DFT results

FeIr6Cu in P4/mmm by DFT (LDA) (remark: doubtful) => unit cell volume (8 atoms) 104.8 Å³
YTh3 in P-6m2 by DFT-PBEsol => unit cell volume 122.1 Å³, number of formula units Z 1
TaNbAsP in Pc by DFT-HSE06 => unit cell volume 131.3 Å³, number of formula units Z 2, volume per atom 16.41 Å³
Ta2V in I4/mmm by DFT-r2SCAN => unit cell volume (6 atoms) 99.03 Å³
ZrNbGeSi in R3m by PET-OMat-S (machine-learned potential) => unit cell volume (hexagonal axes) 225.9 Å³, number of atoms in the cell 12
C4H12Br4FeP in F-43m by rVV10 => unit cell volume 1304 Å³, number of atoms in the cell 88
V2GeSn in Pmm2 by HISS => unit cell volume 150.1 Å³, number of formula units Z 2, volume per atom 18.76 Å³
Co2AlGe in P4/mmm by HSE12s (remark: doubtful) => unit cell volume (Z = 1) 47.96 Å³